Computed values

| crystal | symmetry | system | method | remark | result |
|---|---|---|---|---|---|
| AuPS2 | - | freestanding sheet | MS0 | doubtful | IP 5.02 eV |
| (010) X1-Gd2SiO5 surface | - | O-terminated, with GdO beneath, from the bulk band edges | DFT (r2SCAN) | - | surface IP 6.74 eV |
| sodium magnesium chloride Na2MgCl4 | Pbam | (100)-oriented surface, Cl-terminated, with Cl and Na beneath, from the bulk band edges | DFT (r2SCAN) | - | surface IP 7.82 eV |
| zirconium vanadium selenide Zr2VSe6 | R-3 | freestanding sheet, N = 2 layers | HSE06+D3(BJ) | - | surface IP 5.72 eV |
| lanthanum copper molybdenum oxide La4Cu3MoO12 | P2_1/m | (001)-oriented surface, O-terminated, with La2MoO5 beneath, from the bulk band edges | hybrid DFT (HSE06) | - | surface IP 6.40 eV |
| (001) AgGeTaO5 surface | C2/c | terminated by half a plane of AgGeO, with O beneath, from the bulk band edges | hybrid DFT (HSE06) | - | surface IP 8.15 eV |
| (010) BaBOF3 surface | P2_1/c | F-terminated, with Ba beneath, from the bulk band edges | DFT (r2SCAN) | - | surface IP 7.92 eV |
| NaS2 | I-42d | (001) surface, ending in 2 S over Na, 2 S and 2 Na, from the bulk band edges | hybrid DFT (HSE06) | - | surface IP 6.11 eV |